Compound; Space group; System; Theory; Result
SrMgAg2In2; P-3m1; -0.5% biaxial strain in the (0001) plane; DFT-HSE06; computed band gap 0.00 eV
NiIr2Pt; P4mm; -; DFT-r2SCAN; "N_3d(EF) of Ni in states/(eV·Ni atom) 0.97; N_5d(EF) of Ir in states/(eV·Ir atom) 0.94; N_5d(EF) of Pt in states/(eV·Pt atom) 0.62"
BaNi2F6; P-31m, no. 162; -; r2SCAN+U; "ab-plane hole mass 5.9 m_e; hole effective mass along c 8.3 m_e"
ordered Hf0.5Zr0.5SeTe; P3m1, no. 156; -; r2SCAN+rVV10; formation energy per atom -1.28 eV atom⁻¹
NbOF2; P4/mmm; -; MACE-MPA-0 (machine-learned potential); atomic volume 17.3 Å³/atom
CuGa6; Cmcm, no. 63; -; DFT-r2SCAN; atomic volume 17.1 Å³/atom
C3H8ClNO4; P21/c, no. 14; -; r2SCAN+rVV10 shifted to the HSE06 gap; "refractive index at 589 nm in a direction 33° from the a axis 1.57; refractive index at 589 nm at 22° to the c axis 1.60; refractive index at 589 nm for light polarized along b 1.60"
PdSe6I2; P-1; -; r2SCAN+rVV10; "Bader partial charge averaged over Pd sites 0.20 e; Bader partial charge averaged over Se sites 0.05 e; Bader partial charge averaged over I sites -0.25 e"
bixbyite Y2O3; -; Hf–vacancy pair moving on the Y sublattice, charge state -2; DFT-HSE06; "ΔEm for 3D migration 3.44 eV; highest transition-state energy among solute hops 3.44 eV"
TaFeNiPt; Pmmm, no. 47; -; DFT-r2SCAN; "Fermi-level DOS including spin-orbit effects 0.72 per eV per atom; spin-orbit-corrected cohesive energy E_coh 5.81 eV atom⁻¹"
SrGaAlSe4; P4/nbm; -; r2SCAN+rVV10; "effective mass of conduction electrons within the a–b plane 0.47 m_e; c-axis electron effective mass 0.21 m_e"
MoSi2-type OsAl2; -; -; DFT-PBE; formation energy per atom -0.54 eV atom⁻¹
LiBaSbS3; Pbam, no. 55; -; r2SCAN+rVV10; "Vzz at the Li nucleus 0.08 ×10²¹ V/m²; Li-site field-gradient asymmetry parameter 0.94; Li quadrupolar coupling magnitude 0.077 MHz; max. NQR freq. (Li) 0.044 MHz"
Hf2Si(101) [I4/mcm] on an AlInN2(110) [Pmc21] [wurtzite (10-10)] substrate; -; -; r2SCAN+rVV10; "shortest distance across the interface 1.88 Å; interface dipole -0.10 eV"
PbTiO3; C2/c, no. 15; -; DFT-r2SCAN; "mean Pb Bader volume 27.8 Å3; mean Ti Bader volume 7.0 Å3; mean O Bader volume 14.2 Å3"
InRhSbO6; P-31c, no. 163; -; DFT-r2SCAN; "abs(m_spin) on Rh (SOC) 0.46 μB; spin contribution to the total magnetic moment with SOC 0.98 μB per formula unit"